Computed values

Within DFT-r2SCAN, Cu$_{6}$SnWSe$_{8}$ (F$\bar{4}$3m) is found to have a mean on site force constant (Cu) of 77 N/m, a mean on site force constant (Sn) of 177 N/m, a mean on site force constant (W) of 381 N/m and a mean on site force constant (Se) of 146 N/m.
Within rMS-RPBEl, VNb$_{2}$CN$_{2}$ (Amm2) (remark: doubtful: it includes the strain energy of another functional's geometry) is found to have a formation energy of -0.7 eV/atom.
H at an interstitial site (H$_\text{i}$) in Li$_{8}$Ta$_{2}$O$_{9}$ (P$\bar{1}$) (in the growth regime where the defect forms most readily) was studied in r2SCAN with HSE06 band edges, where its formation energy with Fermi level at valence band top (charge +1) equals -1.97 eV and its formation energy with Fermi level at valence band top (charge -1) equals 4.91 eV.
Within r2SCAN+rVV10, NiHfTe$_{2}$ (Cmce) is found to have a quadrupole coupling size (Hf) of 1693 MHz and a highest NQR line (Hf) of 358 MHz.
ZrRhPtIn (F-43m) was studied in DFT-r2SCAN, where its states at the Fermi level per eV per atom of its element (Zr 4d) equals 0.55, its states at the Fermi level per eV per atom of its element (Rh 4d) equals 0.73, its states at the Fermi level per eV per atom of its element (Pt 5d) equals 0.37, its states at the Fermi level per eV per atom of its element (In 5s) equals 0.057 and its states at the Fermi level per eV per atom of its element (In 5p) equals 0.33.
Within r2SCAN+rVV10, a fcc rhodium(111)/cubic gallium arsenide (111)B junction (remark: this method failed a lab check: work of separation) is found to have a work of separation of 3.08 J/m².
Within DFT-PBEsol, Co$_{8}$NiAg (P3m1) (+2% biaxial strain parallel to (11$\bar{2}$0)) is found to have a density of states within about 0.2 eV of the Fermi level of 0.832 states/eV per atom, a spin polarisation near the Fermi level of -62.30 %, a largest spin moment on one atom of 1.686 μB, an energy relative to the unstrained cell of 9.713 meV/atom and a mean in-plane stress, positive in tension of 7.055 GPa.
Hf$_{2}$Ni$_{3}$Al$_{9}$ (C2/c) was studied in DFT-r2SCAN, where its mean Bader basin volume (Hf) equals 16.5 Å³, its mean Bader basin volume (Ni) equals 24.6 Å³ and its mean Bader basin volume (Al) equals 11.0 Å³.
La4SiAsS2 (P2/m) was studied in r2SCAN+rVV10, where its shear modulus equals 42.9 GPa, its Young's modulus equals 108 GPa, its Poisson ratio equals 0.25, its density equals 5.41 g/cm³, its hydrostatic bulk modulus equals 72.9 GPa and its universal anisotropy index equals 1.1.
Interstitial La (La$_\text{i}$) in LaY$_{7}$O$_{12}$ (C2/c) (in the growth regime where the defect forms most readily) was studied in r2SCAN with HSE06 band edges, where its formation energy with Fermi level in mid gap equals 0.31 eV.
Within PBEsol+DMFT, MnRu$_{3}$Sn$_{8}$ (P422) is found to have a largest lasting moment of a d shell in the paramagnet of 3.465 μB and a largest instantaneous moment of a d shell of 3.622 μB.
Within DFT-r2SCAN, Ca$_{2}$Ni$_{2}$Ga (Immm) is found to have a width of hyperbolic range of 0.00 eV and a mean interband ε2 from 800 to 2500 nm of 29.
Within r2SCAN with HSE06 band edges, a Ga vacancy defect (Vac$_\text{Ga}$) in ordered Ga$_{0.75}$Al$_{0.25}$P (P$\bar{4}$3m) is found to have a zero phonon line (electron capture at charge -1) of 1.21 eV, a relaxation energy (electron capture at charge -1) of 0.23 eV, a mean phonon energy (electron capture at charge -1) of 27 meV, a lower bound on the Huang Rhys factor (electron capture at charge -1) of 8.6, a classical barrier to nonradiative capture (electron capture at charge -1) of 1.02 eV and an emission peak if radiative (electron capture at charge -1) of 0.97 eV.
Hf-Sc-Zr-O-N glass (cation ratio Hf:Sc:Zr = 40:34:26, N/(N+O) = 0.29) was studied in r2SCAN with HSE06's shift (remark: a learned potential made the glass), where its calculated Tauc gap equals 3.564 eV and its refractive index at 633 nm equals 2.353.
The Li-Na pair (Li$_\text{Zn}$–Na$_\text{Zn}$) in wurtzite zinc oxide (P6$_{3}$mc) was studied in DFT-r2SCAN, where its lowest energy found relative to the nearest pair (charge -2, 4.56 Å apart) equals -0.21 eV.
Within DFT-r2SCAN, LuCr$_{4}$Al$_{8}$ (I4/mmm) is found to have a quadrupole coupling size (Cr) of 12.1 MHz and a highest NQR line (Cr) of 6.05 MHz.